Simulation summary

r2SCAN with HSE06 band edges run on brownmillerite Sr2ScGaO5, gallium antisite on the scandium site finished: transition level above valence band (+1/0) = 0.61 eV, transition level below conduction band (+1/0) = 3.89 eV
r2SCAN run on YRhGe (Pnma) finished: resistivity times mean free path along worst axis = 29.3 ×10⁻¹⁶ Ω m²
r2SCAN+rVV10 run on Mn2 Sc2 Se5 (P-1) finished: largest atomic moment = 4.37 μB, magnetisation = 0.00 T, lead of parallel spins over the best other order = -15 meV per magnetic atom
r2SCAN run on CaMgAg2Sb2 (Pm) finished: states at the Fermi level per eV per atom of its element (Ca 3d) = 0.011, states at the Fermi level per eV per atom of its element (Ag 4d) = 0.009, states at the Fermi level per eV per atom of its element (Sb 5s) = 0.003, states at the Fermi level per eV per atom of its element (Sb 5p) = 0.054
r2SCAN run on orthorhombic perovskite magnesium metatitanate finished: electrons per atom (filled shells, Ti 3d) = 2.0, band centre from the valence band top (filled shells, Ti 3d) = -3.28 eV, electrons per atom (filled shells, O 2p) = 5.1, band centre from the valence band top (filled shells, O 2p) = -2.27 eV
a fit to the RPA's screening (on r2SCAN's bands) run on As1 Hg1 Mo1 P1 Se2 (P3m1) finished: inverse range of the screening = 1.27 Å⁻¹
r2SCAN+rVV10 run on Ge1 O1 Pr1 (R-3m) (remark: 4f moments left out) finished: magnetic moment = 0.0 μB per atom
MACE-MPA-0 (machine-learned potential) run on Cu5 Mn1 (Cmmm) finished: formation energy = 0.0 eV per atom
HSE06 with spin–orbit coupling run on kilchoanite (tricalcium disilicate), hole-type charge carriers (remark: The holes are so heavy that they may hop rather than move in bands, which the calculation assumes) finished: Seebeck coefficient at 900 K (doping 1e+18 per cm³) = 846 μV/K, Seebeck coefficient at 900 K (doping 1e+19 per cm³) = 647 μV/K, Seebeck coefficient at 900 K (doping 1e+20 per cm³) = 449 μV/K, Seebeck coefficient at 900 K (doping 1e+21 per cm³) = 252 μV/K
r2SCAN run on Cu1 La2 Rh1 (Amm2) finished: mean Bader charge (La) = 1.24 e, mean Bader charge (Rh) = -1.47 e, mean Bader charge (Cu) = -1.01 e
PBEsol run on C3 Hf2 O1 Zr2 (R-3m), under 5 GPa pressure finished: volume = 12 Å³ per atom
PBEsol run on Ni2Cu13 (P-1), (001) surface, 13.9 Å film finished: work function = 4.6 eV
r2SCAN+D3(BJ) run on ZrSnPt3Se10 (P3m1) finished: lattice constant a = 3.755 Å, lattice constant c = 28.04 Å, density = 7.689 g/cm³, mean distance to the nearest neighbour = 2.586 Å, shortest distance from Sn to its first shell of neighbours = 2.690 Å, longest distance from Sn to its first shell of neighbours = 2.696 Å
PBEsol run on C2 Ga1 Si1 Zr4 (P-6m2) finished: volume = 16 Å³ per atom
r2SCAN+rVV10 run on C12H8CoN4 (C2/c) finished: mean Bader charge (Co) = 1.27 e, mean Bader charge (C) = 0.13 e, mean Bader charge (N) = -0.85 e, mean Bader charge (H) = 0.08 e
r2SCAN+rVV10 run on Cd1 Mg1 S1 Se1 (P3m1) finished: bulk over shear modulus = 3.35, longitudinal sound speed = 4.39 km/s, transverse sound speed = 2.03 km/s, mean sound speed = 2.29 km/s, Debye temperature = 231 K, minimum lattice thermal conductivity = 0.54 W/(m K)
r2SCAN run on Ba1 Cu2 Zn5 (Immm) finished: absorption of a small sphere in water (400 to 700 nm) = 19 μm²/μm³, absorption of a small sphere in water (700 to 1350 nm) = 2.9 μm²/μm³
vdW-DF2 run on Al1 In1 Li2 S1 Se3 (P1) finished: volume = 26 Å³ per atom
OFR2 run on Cu3 Mn3 Se8 (R-3m) finished: density of states within about 0.4 eV of the Fermi level = 0.525 states/eV per atom, spin polarisation near the Fermi level = 5.60 %, largest spin moment on one atom = 2.862 μB
r2SCAN run on Au1 Ba2 Ga1 (P2_1/m) finished: states at the Fermi level = 0.46 per eV per atom
r2SCAN+rVV10 shifted to the HSE06 gap run on Ag1 Pu1 Se2 (P-42_1m) finished: computed onset above band gap = 0.13 eV, onset of direct absorption at 10 per μm = 2.10 eV, direct absorption at 589 nm = 10 per μm, efficiency of an ideal solar cell 0.5 μm thick by direct absorption = 25.5 %
r2SCAN+DMFT at 600 K with U = 6.5 eV and a fixed double counting run on Al4 Mn3 Si2 (C2), u: 6.5, double counting: fixed, bands: r2scan, kelvin: 600 finished: magnetic ions' share of the states at the poorer edge of the gap by DMFT, taken as 0 if there is no gap or a wide band sets it = 0.00 %
HSE06 run on Ca1 Cs2 F4 (I4/mmm) finished: computed least direct gap = 8.35 eV, computed band gap with spin-orbit coupling = 8.18 eV
r2SCAN run on Nb2 Ti2 V3 Zn5 (P-6m2) (remark: the magnetic order is undecided) finished: magnetic moment = 0.1 μB per atom
PET-OMAD-S (machine-learned potential) run on Al1 Ba2 Ga1 (R3m) finished: lowest optical phonon at the zone centre (negative if imaginary) = 50.16 cm⁻¹
r2SCAN+rVV10 run on K2 Li1 Se4 U1 (P2/m) finished: distance to the next valence band of its spin = 0.00 eV
r2SCAN run on Ru1 Ti2 Zr1 (Immm) finished: wavelength (dip in reflectance) = 400 nm, reflectance (dip in reflectance) = 49 %
r2SCAN+rVV10 run on monolayer GeSe on Ti2CCl2 finished: unrelaxed work of separation = 0.271 J/m², spacing = 3.402 Å, work function of the contact = 4.562 eV, change of vacuum level on adding the sheet = 0.086 eV
r2SCAN+U run on F6 Ti1 U1 (Immm) finished: field gradient Vzz (Ti) = 8.87 ×10²¹ V/m², field gradient's asymmetry (Ti) = 0.14, quadrupole coupling size (Ti) = 53.0 MHz, highest NQR line (Ti) = 11.3 MHz
r2SCAN run on Ta3W5 (Im-3m) finished: elastic constant (C11) = 444 GPa, elastic constant (C12) = 192 GPa, elastic constant (C44) = 89.3 GPa
r2SCAN run on Rh4 Sb1 Sn1 (Cmcm) finished: plasma frequency = 3.06 eV, rms Fermi velocity = 2.81 ×10⁵ m/s, resistivity times mean free path = 17.2 ×10⁻¹⁶ Ω m², lowest plasma frequency = 2.27 eV, highest plasma frequency = 3.66 eV, resistivity times mean free path along best axis = 13.6 ×10⁻¹⁶ Ω m²
r2SCAN+rVV10 with HSE06 band edges run on Mg(NH3)2Cl2 (C2/m), Al on Mg's site, in equilibrium with the phases into which the crystal would decompose (remark: The perfect crystal gains by a distortion that a defect or a carrier set off in another calculation, so it is probably unstable at 0 K, and these numbers are for the undistorted form) finished: formation energy with Fermi level at valence band top (charge +1) = -2.44 eV, formation energy with Fermi level at valence band top (charge -1) = 8.89 eV